Compound  Symmetry  Functional  Cell volume V (hexagonal axes) [Å³]  Number of atoms in the cell
rhombohedral Rh3CoSe8  R-3m, rhombohedral  r²SCAN+rVV10  723.7  36